Formula; Space group; System; Functional; Remark; Result
SrAmHfTiO6; F-43m; -; r2SCAN+U; -; "CIE 1976 lightness 45; CIELAB red-green coordinate a* -2; b* (CIELAB color) -7; C* 7"
hafnium ruthenium iron carbide (HfRu2FeC); C2/m; -; DFT-PBEsol; -; volume per atom 12.4 Å^3/atom
Ba2PtZn2; C2/m; (001) surface, ending in Ba over Zn; DFT-r2SCAN; -; outward shift δz of outer Ba atoms with respect to mid-slab 0.03 Å
Ru2Ni2Cu; I4/mmm; (110) surface, 7.4 Å film; PET-OMat-S (machine-learned potential); -; surface energy σ 2.44 J/m2
monoclinic hafnium dioxide; -; Li interstitial complexed with a S-on-O substitution; DFT-HSE06; "some electrons of S_O–Li_i(-1) may be the host's own; some electrons of Li_i(-1) may be the host's own; a level of S_O–Li_i may be missing"; E_bind for (S_{O}-Li_{i})^{-1} formed from S_{O}^{0} + Li_{i}^{-1} (energy cost of separating the pair) 0.43 eV
Y6BiAs2Te3; C2/m; -; r2SCAN+rVV10; -; "mean atoms-in-molecules (AIM) charge on Y 1.71 e; mean atoms-in-molecules (AIM) charge on Bi -1.73 e; mean atoms-in-molecules (AIM) charge on As -2.07 e; mean atoms-in-molecules (AIM) charge on Te -1.46 e"
cerium protactinium phosphide (Ce4PaP5); I4/m; -; DFT-r2SCAN; -; absolute local spin moment on Ce including SOC 0.86 μ_B
Co-Sn compound Co8Sn; I4/mmm; -; DFT-r2SCAN; -; "maximum on-site magnetic moment 1.90 μ_B; magnetic polarization J 1.55 T; magnitude of the spin polarization at the Fermi level 50 %; energetic preference for ferromagnetism over the lowest-lying alternative ordering 149 meV per magnetic atom"